Calculated properties

At the Boltzmann equation in the hybrid HSE06 level, tetragonal strontium tungstate (temperature: 300) shows a mean phonon thermal conductivity at 300 K from Boltzmann transport with the HSE06 hybrid functional of 2.57 W/m-K, a HSE06 Boltzmann-transport lattice thermal conductivity κl along the poorest-conducting direction at 300 K of 2.50 W/m-K, a κL anisotropy (max/min) at 300 K from the HSE06 phonon BTE of 1.04, an average phonon linewidth-to-frequency ratio at 300 K from the Boltzmann transport equation with HSE06 of 2.43 % and a relative weight of the Wigner coherence term in κ_lat at 300 K (BTE with the HSE06 hybrid functional) of 9.66 %. Measurements on it find a thermal conductivity of 3 W/(m K) (single crystal, 298 K). At the Boltzmann equation in the hybrid HSE06 level, NbVO4 (space group C2/m, #12) (temperature: 300) (remark: without scattering by spins) shows a mean phonon thermal conductivity at 300 K from Boltzmann transport with the HSE06 hybrid functional of 9.87 W/m-K, a HSE06 Boltzmann-transport lattice thermal conductivity κl along the poorest-conducting direction at 300 K of 7.36 W/m-K and a κL anisotropy (max/min) at 300 K from the HSE06 phonon BTE of 1.83. According to Boltzmann equation in the hybrid HSE06, SrCu2O2 (space group I41/amd, #141) (temperature: 300) has a mean phonon thermal conductivity at 300 K from Boltzmann transport with the HSE06 hybrid functional of 2.29 W/m-K, a HSE06 Boltzmann-transport lattice thermal conductivity κl along the poorest-conducting direction at 300 K of 2.21 W/m-K, a κL anisotropy (max/min) at 300 K from the HSE06 phonon BTE of 1.10, an average phonon linewidth-to-frequency ratio at 300 K from the Boltzmann transport equation with HSE06 of 7.62 % and a relative weight of the Wigner coherence term in κ_lat at 300 K (BTE with the HSE06 hybrid functional) of 15.46 %. According to Boltzmann equation in the hybrid HSE06, MgHgSi2P4 (space group I-4, #82) (temperature: 300) has a mean phonon thermal conductivity at 300 K from Boltzmann transport with the HSE06 hybrid functional of 7.57 W/m-K, a HSE06 Boltzmann-transport lattice thermal conductivity κl along the poorest-conducting direction at 300 K of 7.35 W/m-K, a κL anisotropy (max/min) at 300 K from the HSE06 phonon BTE of 1.04, an average phonon linewidth-to-frequency ratio at 300 K from the Boltzmann transport equation with HSE06 of 1.08 % and a relative weight of the Wigner coherence term in κ_lat at 300 K (BTE with the HSE06 hybrid functional) of 1.51 %. According to Boltzmann equation in the hybrid HSE06, CdGa4Sb4S (space group R3m, #160) (temperature: 300) has a mean phonon thermal conductivity at 300 K from Boltzmann transport with the HSE06 hybrid functional of 11.75 W/m-K, a HSE06 Boltzmann-transport lattice thermal conductivity κl along the poorest-conducting direction at 300 K of 9.04 W/m-K, a κL anisotropy (max/min) at 300 K from the HSE06 phonon BTE of 1.45, an average phonon linewidth-to-frequency ratio at 300 K from the Boltzmann transport equation with HSE06 of 0.82 % and a relative weight of the Wigner coherence term in κ_lat at 300 K (BTE with the HSE06 hybrid functional) of 0.76 %. At the Boltzmann equation in the hybrid HSE06 level, TiGe2O6 (space group P42/mnm) (temperature: 300) shows a mean phonon thermal conductivity at 300 K from Boltzmann transport with the HSE06 hybrid functional of 17.98 W/m-K, a HSE06 lattice thermal conductivity along the least conductive direction at 300 K of 16.2 W/m-K, a κL anisotropy (max/min) at 300 K from the HSE06 phonon BTE of 1.33, an average phonon linewidth-to-frequency ratio at 300 K from the Boltzmann transport equation with HSE06 of 1.67 % and a relative weight of the Wigner coherence term in κ_lat at 300 K (BTE with the HSE06 hybrid functional) of 4.20 %.